First-principles data

Crystal  Space group  Method  Volume of the conventional unit cell (hexagonal axes, 24 atoms) [Å³]  Volume per atom [Å³]
Sc4PtAu2Ga intermetallic  #166  DFT-r2SCAN  452.4  18.85